{"formula": "CsVB2O6", "sg": "Cmc21", "xc": "DFT-r2SCAN", "unit cell volume [Å³]": 666.0, "number of formula units Z": 4}
{"formula": "Sr2TiSnO6", "sg": "I4/m", "xc": "DFT-PBE", "unit cell volume [Å³]": 259.8, "number of formula units Z": 2, "volume per atom [Å³]": 12.99}
{"formula": "Na3ScBr6", "sg": "P-31c", "xc": "DFT-r2SCAN", "unit cell volume (Z = 2) [Å³]": 599.2}
{"formula": "PtSb2S4", "sg": "P-1", "xc": "r2SCAN+rVV10", "unit cell volume [Å³]": 168.5, "number of atoms in the cell": 7}
{"formula": "HgZnSe2", "sg": "P3m1", "xc": "Stillinger-Weber (force field)", "unit cell volume [Å³]": 202.2, "number of formula units Z": 2, "volume per atom [Å³]": 25.28}
{"formula": "Sc2AlC", "sg": "P63/mmc", "xc": "DFT-r2SCAN", "unit cell volume (8 atoms) [Å³]": 141.0, "volume per atom [Å³]": 17.63}
{"formula": "ScNbO4", "sg": "I41/a", "xc": "DFT-PBEsol", "unit cell volume (Z = 4) [Å³]": 257.6, "volume per atom [Å³]": 10.73}
{"formula": "Pt4Pb", "sg": "I4/m", "xc": "DFT-r2SCAN", "unit cell volume (Z = 2) [Å³]": 168.3, "volume per atom [Å³]": 16.83}
{"formula": "CsRbAuP", "sg": "P21/m", "xc": "DFT-PBEsol", "unit cell volume (8 atoms) [Å³]": 254.5}
{"formula": "RbOCN", "sg": "Pbcm", "xc": "r2SCAN+rVV10", "unit cell volume (16 atoms) [Å³]": 281.0}
{"formula": "CrFeSi2", "sg": "P21", "xc": "DFT-r2SCAN", "unit cell volume [Å³]": 92.80, "number of formula units Z": 2}
{"formula": "Y3PdAg2", "sg": "P4/mmm", "xc": "DFT-PBEsol", "unit cell volume [Å³]": 133.4, "number of formula units Z": 1}
{"formula": "HgAl2Te4", "sg": "P-42m", "xc": "DFT-r2SCAN", "unit cell volume (Z = 1) [Å³]": 230.0}
{"formula": "cesium hydride", "sg": "P63/mmc", "xc": "AM05", "unit cell volume (Z = 2) [Å³]": 127.3}
{"formula": "lithium chromate", "sg": "Fd-3m", "xc": "r2SCAN+U", "unit cell volume (Z = 8) [Å³]": 542.1, "volume per atom [Å³]": 9.680}
{"formula": "CaO4", "sg": "P2/m", "xc": "DFT (LDA)", "unit cell volume [Å³]": 58.21, "number of formula units Z": 1, "volume per atom [Å³]": 11.64}
{"formula": "Co2IrAs3S3", "sg": "P21", "xc": "DFT-r2SCAN", "unit cell volume [Å³]": 273.4, "number of atoms in the cell": 18}
{"formula": "Ba2MgCdAu4Zn4", "sg": "C2/m", "xc": "DFT-r2SCAN", "unit cell volume (24 atoms) [Å³]": 543.2}
{"formula": "TlC2O2", "sg": "C2/m", "xc": "DFT-r2SCAN", "unit cell volume [Å³]": 396.0, "number of formula units Z": 4}
{"formula": "Cu3AsSe4", "sg": "P-43m", "xc": "DFT-PBEsol", "unit cell volume [Å³]": 168.0, "number of atoms in the cell": 8, "volume per atom [Å³]": 21.00}
{"formula": "rutile platinum dioxide", "xc": "PET-OMat-S (machine-learned potential)", "unit cell volume (6 atoms) [Å³]": 67.70, "volume per atom [Å³]": 11.28}
{"formula": "wurtzite cobalt(II) oxide", "sg": "P63mc", "xc": "DFT-r2SCAN", "unit cell volume (4 atoms) [Å³]": 46.08}
{"formula": "lithium tantalate", "sg": "Fd-3m", "xc": "MACE-MPA-0 (machine-learned potential)", "unit cell volume (Z = 16) [Å³]": 1135}
{"formula": "Rb2BaZnF6", "sg": "P4/mmm", "xc": "PET-MAD-S 1.6+D3(BJ) (machine-learned potential)", "unit cell volume [Å³]": 199.6, "number of atoms in the cell": 10}